First-principles data

formula, space group, method, heat capacity at constant pressure at 300 K (r2SCAN) [J/(mol K)]
Ag3Sn, P6_3/mmc, "r2SCAN, quasi-harmonic to first order, at constant pressure, with the electrons' part, if any", 104.8